Within r²SCAN, orthorhombic MgAgAl (Imma) is found to have an Ag 4d orbital occupancy per atom of 9.8, a silver 4d band centre (filled states only, Fermi level at zero) of -6.06 eV, an Al 3p orbital occupancy per atom of 3.1 and an aluminum 3p band centre (filled states only, Fermi level at zero) of -3.56 eV.
Within r²SCAN+rVV10, C10H11ClN2O2S (P-1) is found to have a C 2p orbital occupancy per atom of 2.7, a centroid of the occupied C 2p PDOS (E_VBM = 0) of -5.41 eV, a H 1s orbital occupancy per atom of 0.7, a centroid of the occupied H 1s PDOS (E_VBM = 0) of -6.12 eV, an O 2p orbital occupancy per atom of 4.5 and a centroid of the occupied O 2p PDOS (E_VBM = 0) of -4.61 eV.
Within r²SCAN, ScHf2ZrP4 (P2/m) is found to have a Sc 3d orbital occupancy per atom of 1.9, a scandium 3d band centre (filled states only, Fermi level at zero) of -3.38 eV, a Hf 5d orbital occupancy per atom of 3.1, a Zr 4d orbital occupancy per atom of 3.1, a zirconium 4d band centre (filled states only, Fermi level at zero) of -3.64 eV and a P 3p orbital occupancy per atom of 3.9.
Within r²SCAN, Y2AgSn (Amm2) is found to have an Y 4d orbital occupancy per atom of 1.9, an yttrium 4d band centre (filled states only, Fermi level at zero) of -1.83 eV, an Ag 4d orbital occupancy per atom of 9.7, a silver 4d band centre (filled states only, Fermi level at zero) of -5.23 eV, a Sn 5s orbital occupancy per atom of 1.4 and a tin 5s band centre (filled states only, Fermi level at zero) of -7.64 eV.
Within r²SCAN+U+rVV10, monoclinic tungsten pentafluoride (WF5) (C2/c) is found to have a W 5d orbital occupancy per atom of 2.9, a centroid of the occupied W 5d PDOS (E_VBM = 0) of -5.51 eV, a F 2p orbital occupancy per atom of 5.5 and a centroid of the occupied F 2p PDOS (E_VBM = 0) of -4.93 eV.
monoclinic Y6Ge2AsTe3 (C2/m) was studied in r²SCAN+rVV10, where its Y 4d orbital occupancy per atom equals 2.0, its Ge 4s orbital occupancy per atom equals 1.4, its germanium 4s band centre (filled states only, Fermi level at zero) equals -8.26 eV, its Ge 4p orbital occupancy per atom equals 3.3, its germanium 4p band centre (filled states only, Fermi level at zero) equals -1.80 eV and its As 4s orbital occupancy per atom equals 1.5.
triclinic Sr3OsO6 (P-1) was studied in r²SCAN, where its Os 5d orbital occupancy per atom equals 5.0, its osmium 5d band centre (filled states only, Fermi level at zero) equals -5.26 eV, its O 2p orbital occupancy per atom equals 5.1 and its oxygen 2p band centre (filled states only, Fermi level at zero) equals -3.26 eV.
Within r²SCAN, tetragonal Lu2MgGe2 (P4/mbm) is found to have a Ge 4p orbital occupancy per atom of 3.2 and a germanium 4p band centre (filled states only, Fermi level at zero) of -3.00 eV.